Calculated properties

According to DFT (r2SCAN), Ba2GaSi3 in Fmmm has a closest Si–Si contact distance of 2.37 angstrom, a nearest-neighbour Ga–Si distance of 2.43 angstrom, a nearest-neighbour Ba–Si distance of 3.48 angstrom and a nearest-neighbour Ba–Ga distance of 3.52 angstrom.